Computed values

At the PET-MAD-S 1.6 (machine-learned potential) level, RbBrF6 (space group R-3m) shows a unit-cell volume (hexagonal axes, Z = 3) of 392.5 Å³.
According to SCAN+rVV10, Al3GaSe2S2 (space group Cm) has a unit-cell volume of 386.8 Å³, a number of formula units Z of 2 and a volume per atom of 24.17 Å³.
According to PET-MAD-S 1.6 (machine-learned potential), MgZn2-type BaMg2 has a unit-cell volume (12 atoms) of 414.7 Å³ and a volume per atom of 34.56 Å³.
According to MS-B86bl, RbAgCl2 (space group P4/nmm) has a unit-cell volume of 260.8 Å³ and a number of formula units Z of 2.
According to r2SCAN+rVV10, C27H28AsI2PPd (space group P1) has a unit-cell volume (Z = 1) of 661.8 Å³.
According to HSEsol, olivine LiNiPO4 has a unit-cell volume (28 atoms) of 266.8 Å³.
At the HSE06 hybrid DFT level, scheelite-type ScVO4 (space group I4_1/a) shows a unit-cell volume of 250.4 Å³ and a number of atoms in the cell of 24.
At the MACE-MPA-0 (machine-learned potential) level, UBi2 (space group P4/nmm) (remark: not the ground state) shows a unit-cell volume (Z = 2) of 180.0 Å³ and a volume per atom of 30.00 Å³.
At the MACE-MPA-0 (machine-learned potential) level, FeInPb (space group Ima2) shows a unit-cell volume of 252.2 Å³, a number of formula units Z of 4 and a volume per atom of 21.02 Å³.
At the r2SCAN meta-GGA level, La13Gd3O24 (space group P1) shows a unit-cell volume of 715.6 Å³ and a number of atoms in the cell of 40.
At the r2SCAN meta-GGA level, Y3PS2 (space group C2/m) shows a unit-cell volume of 522.1 Å³, a number of atoms in the cell of 24 and a volume per atom of 21.75 Å³.
At the r2SCAN+rVV10 level, NbRuCo (space group P6_3/mmc) shows a unit-cell volume of 81.06 Å³ and a number of atoms in the cell of 6.
According to MACE-MPA-0 (machine-learned potential), ScPb2BiO6 (space group Fm-3m) has a unit-cell volume (40 atoms) of 586.4 Å³.
According to r2SCAN+rVV10, C6H7NO5 (space group P-1) has a unit-cell volume of 658.9 Å³ and a number of atoms in the cell of 76.
According to DFT (PBE), La2TiMnO6 (space group P4/mmm) has a unit-cell volume (Z = 1) of 120.9 Å³ and a volume per atom of 12.09 Å³.
At the rev-vdW-DF2 level, Rb2O (space group P-3m1) shows a unit-cell volume (Z = 1) of 89.73 Å³.
At the SevenNet-0 (machine-learned potential) level, TiNbO4 (space group C2/m) shows a unit-cell volume (24 atoms) of 318.2 Å³.
According to r2SCAN meta-GGA, α-Pt2Si has a unit-cell volume (6 atoms) of 93.00 Å³.
According to DFT-LDA, Ga5Al3S8 (space group P3m1) has a unit-cell volume of 333.0 Å³, a number of formula units Z of 1 and a volume per atom of 20.81 Å³.
At the r2SCAN meta-GGA level, Nb3CN2 (space group P63/mcm) shows a unit-cell volume (Z = 2) of 129.7 Å³ and a volume per atom of 10.81 Å³.
According to SevenNet-0+D3(BJ) (machine-learned potential), AgCd2GaSe4 (space group Cm) has a unit-cell volume of 427.9 Å³, a number of formula units Z of 2 and a volume per atom of 26.74 Å³.
At the MS2 level, TlSbF6 (space group R-3) shows a unit-cell volume (hexagonal axes) of 377.5 Å³ and a number of formula units Z of 3.
According to DFT (PBEsol), Sc3Be4Si2B2 (space group I4/mmm) has a unit-cell volume of 261.6 Å³ and a number of formula units Z of 2.
According to r2SCAN+D4, SbXeF9 (space group P1) has a unit-cell volume of 169.3 Å³ and a number of atoms in the cell of 11.
At the DFT-LDA level, In2TeS (space group P2_1/m) shows a unit-cell volume (16 atoms) of 426.1 Å³ and a volume per atom of 26.63 Å³.
According to PET-OMat-S+D3(BJ) (machine-learned potential), Ge2H6O2S (space group Cmcm) has a unit-cell volume of 607.9 Å³ and a number of formula units Z of 4.
At the r2SCAN meta-GGA level, InGa2BAs2P2 (space group Cm) shows a unit-cell volume of 326.3 Å³, a number of formula units Z of 2 and a volume per atom of 20.40 Å³.
At the DFT (PBEsol) level, Sc2ZnSiO6 (space group P-6m2) shows a unit-cell volume of 108.8 Å³, a number of atoms in the cell of 10 and a volume per atom of 10.88 Å³.
At the SevenNet-0 (machine-learned potential) level, Ca2HfMnBi4 (space group P-4m2) shows a unit-cell volume of 232.5 Å³ and a number of atoms in the cell of 8.
According to BLYP, argyrodite-type Ag8SiS6 (space group Pna2_1) (remark: it relaxed far from the starting structure) has a unit-cell volume (Z = 4) of 1360 Å³ and a volume per atom of 22.67 Å³.
According to PET-OMAD-S (machine-learned potential), Ga6AlP3As4 (space group R3m) has a unit-cell volume (hexagonal axes) of 906.9 Å³ and a number of atoms in the cell of 42.
According to r2SCAN meta-GGA, Ca2Dy2Ti2TaNbO8N4 (space group P1) has a unit-cell volume of 237.0 Å³ and a number of atoms in the cell of 20.